When sulvanite-type copper niobium sulfide is calculated with GGA-PBEsol, the volume of the conventional unit cell is 160.0 Å³, the number of formula units Z is 1 and the volume per atom is 19.99 Å³.
We ran PW91 on rock-salt zirconium mononitride (Fm-3m) and found that its unit cell volume (8 atoms) is 97.74 Å³.
We ran GGA-PBEsol on L10 titanium aluminide and found that its volume of the conventional unit cell is 31.53 Å³ and its number of formula units Z is 1.
When GeMg2Se4 (I-4) is calculated with HSEsol, the unit cell volume (14 atoms) is 356.7 Å³ and the volume per atom is 25.48 Å³.
When tetragonal dimanganese antimonide (P4/nmm) is calculated with GGA-PBE, the cell volume V is 99.36 Å³ and the number of formula units Z is 2.
When ordered Cs0.25Rb0.75HPo (Imm2) is calculated with GGA-PBEsol, the conventional cell volume is 800.6 Å³ and the number of atoms in the cell is 24.
We ran r²SCAN on CaIn23Sc8 (P4/mmm) and found that its volume of the unit cell is 733.4 Å³, its number of atoms in the cell is 32 and its volume per atom is 22.92 Å³.
When AgCl6InK2 (Fm-3m) is calculated with r²SCAN, the volume of the unit cell is 1114 Å³, the number of atoms in the cell is 40 and the volume per atom is 27.84 Å³.
When Ga3InSe3Te (R3m) is calculated with r2SCAN+rVV10, the volume of the conventional unit cell (hexagonal axes) is 1306 Å³ and the number of formula units Z is 6.
When Al4In2N3P3 (P3m1) is calculated with r2SCAN-L, the unit-cell volume (Z = 1) is 202.9 Å³.
We ran r2SCAN+rVV10 on C10H12CoN2O8P2 (P-1) and found that its volume of the unit cell (Z = 2) is 697.2 Å³.
We ran r²SCAN on Al5GaN5Sb (P3m1) and found that its volume of the unit cell (12 atoms) is 158.4 Å³ and its volume per atom is 13.20 Å³.
When BiCoRh2 (I4/mmm) is calculated with WC, the cell volume V (Z = 2) is 122.3 Å³.
When IrPdPt2Si4 (Pm) is calculated with LDA, the unit cell volume (8 atoms) is 115.2 Å³ and the volume per atom is 14.40 Å³.
When Zn5TeSe4 (I-4) is calculated with HSE06, the unit-cell volume is 485.2 Å³ and the number of atoms in the cell is 20.
We ran r²SCAN on O6OsScSr2 (P2_1/m) and found that its unit-cell volume is 255.4 Å³, its number of atoms in the cell is 20 and its volume per atom is 12.77 Å³.
We ran GGA-PBEsol on Rh3SiZr2 (R-3m) and found that its volume of the conventional unit cell (hexagonal axes, 18 atoms) is 280.6 Å³ and its volume per atom is 15.59 Å³.
When AlB2FeMn (Amm2) is calculated with GGA-PBE, the unit cell volume (10 atoms) is 91.90 Å³.
We ran r²SCAN on BaCaO6Ti2 (Amm2) and found that its unit cell volume is 245.0 Å³ and its number of formula units Z is 2.
When BeLi2S4Si (I-4) is calculated with HSE06, the cell volume (16 atoms) is 284.0 Å³.
We ran SevenNet-0 (machine-learned potential) on HgZn3SSe3 (Cm) and found that its cell volume V is 390.2 Å³ and its number of formula units Z is 2.
We ran GGA-PBE on CrO2Pd delafossite and found that its cell volume (hexagonal axes, Z = 3) is 136.1 Å³.
We ran r²SCAN on stillwellite-type BNdO5Si (P3_1) and found that its unit cell volume is 267.6 Å³ and its number of atoms in the cell is 24.
We ran rev-vdW-DF2 on MoSn2Te6 (R-3) and found that its unit-cell volume (hexagonal axes) is 804.7 Å³ and its number of formula units Z is 3.